Calculated properties

DFT-r2SCAN gives AuZnSb2 [Cm] a volume of the conventional unit cell (Z = 2) of 187.1 Å³.
vdW-DF3-opt2 gives hexagonal WC [P-6m2] a unit-cell volume of 20.88 Å³ and a number of atoms in the cell of 2.
PET-OMat-S (machine-learned potential) predicts that tetragonal Sn2CdS3 [I4/mmm] has a unit-cell volume (12 atoms) of 288.4 Å³.
DFT-PBEsol predicts that triclinic In2Al3 [P-1] has a cell volume of 102.3 Å³ and a number of formula units Z of 1.
r²SCAN+rVV10+SOC gives CaPdCu [Imma] a unit-cell volume of 209.1 Å³ and a number of formula units Z of 4.
DFT-PBEsol gives cubic Li2O [Fm-3m] a cell volume V (12 atoms) of 96.06 Å³.
r²SCAN+rVV10 gives monoclinic PtHfTeSe6 [Pm] a volume of the conventional unit cell of 1809 Å³ and a number of atoms in the cell of 72.
DFT-r2SCAN predicts that tetragonal MnOsAl [P4/nmm] has a conventional cell volume (Z = 2) of 75.15 Å³.